Simulation summary

tetragonal AuPdNbTi (space group P4mm, no. 99) by r²SCAN => energy above the hull (EAH) 71 meV/atom, cohesive energy Ec 5.06 eV/atom, density of states at the Fermi energy 0.47 per eV per atom, γ_band 4.40 mJ/(mol K²), calculated density 11.09 g/cm3, formation enthalpy with spin-orbit coupling -0.419 eV/atom